Formula, Space group, Case, Theory, Remark, Antiferromagnetic ordering temperature T_N by HSE06 total-energy mapping [K], expt.
NiAs-type VTe, -, transition: Néel, "HSE06 fit to orders, Monte Carlo", -, 558, -
BaYCuFeO5, P4mm, "couplings: orders-hse06, transition: Néel, kelvin: 300", "HSE06 fit to orders, Monte Carlo", "classical, and 688 K with the quantum factor", 313, BaYCuFeO5 (double perovskite): Néel temperature = 450 K (oxygen content 5+delta)